Computed values

Bi₅Ir₃Mo₁₂O₄₈ (P1, #1) by r2SCAN meta-GGA => unit cell volume 1285 Å³, number of formula units Z 1, volume per atom 18.89 Å³
RbCsZn₂P₂ (P3̄m1, #164) by DFT (PBEsol) => conventional cell volume (6 atoms) 158.4 Å³, volume per atom 26.41 Å³
CsCl-type TmAu (Pm3̄m, #221) by revPBE+D3 => cell volume 42.66 Å³, number of formula units Z 1, volume per atom 21.33 Å³
Ba3P2Se8 (P21/c) by r²SCAN+rVV10 => volume of the unit cell 1519 Å³, number of formula units Z 4, volume per atom 29.22 Å³
Ge₈SSe₃Te₄ (R3̄m, #166) by r2SCAN meta-GGA => conventional cell volume (hexagonal axes, 48 atoms) 1159 Å³, volume per atom 24.14 Å³
Co₂Pd₂GeSi₃ (Pm, #6) by DFT (PBEsol) => volume of the conventional unit cell (8 atoms) 106.1 Å³
Ba₂CdF₆ (I4/mmm, #139) by PET-MAD-S 1.6 (machine-learned potential) => conventional cell volume (Z = 2) 299.2 Å³
SnSi3C2Ge2 (Cmm2) by DFT (PBE) => cell volume V 266.3 Å³, number of atoms in the cell 16